Simulation summary

SevenNet-0+D3(BJ) (machine-learned potential) run on tetragonal La1 Nb1 O4 (space group P-4m2) (remark: doubtful) finished: cell volume (6 atoms) = 73.72 Å³
MACE-MPA-0+D3(BJ) (machine-learned potential) run on monoclinic S1 Se7 W4 (space group Pm) finished: cell volume = 245.3 Å³, number of formula units Z = 1
PET-MAD-S 1.6 (machine-learned potential) run on Pb3CaTe4 (space group Cmmm) finished: cell volume (16 atoms) = 551.4 Å³, volume per atom = 34.46 Å³
DFT-r2SCAN run on tetragonal B1 La1 N1 Rh1 (space group P4/nmm) finished: cell volume = 112.5 Å³, number of atoms in the cell = 8, volume per atom = 14.06 Å³
DFT-PBEsol run on tetragonal Au1 Cu2 Ti1 (space group P4/mmm) finished: cell volume = 56.14 Å³, number of formula units Z = 1, volume per atom = 14.04 Å³
SevenNet-0 (machine-learned potential) run on SnZnO2 (space group P3m1) finished: cell volume (4 atoms) = 64.67 Å³
DFT-r2SCAN run on hexagonal C3 P1 Ti4 (space group P63/mmc) finished: cell volume (16 atoms) = 181.4 Å³, volume per atom = 11.34 Å³
DFT-r2SCAN run on orthorhombic B4 Nb1 Ti2 (space group Imm2) finished: cell volume = 139.0 Å³, number of formula units Z = 2, volume per atom = 9.930 Å³